formula & space group & case & functional & result \\
\hline
Al2Ni13 & P-1, #2 & - & r2SCAN meta-GGA & C11 309 GPa; C12 166 GPa; C13 138 GPa; C22 304 GPa; C23 139 GPa; C33 332 GPa \\
SnMn2S6 & C2/m, #12 & Mössbauer hyperfine parameters of 119Sn & r²SCAN+rVV10 & Sn Mössbauer isomer shift with respect to CaSnO3 or SnO2 1.13 mm/s; ΔEQ(Sn) -0.29 mm/s; electric field gradient Vzz at Sn 3.43 ×10²¹ V/m²; ηQ(Sn) 0.25 \\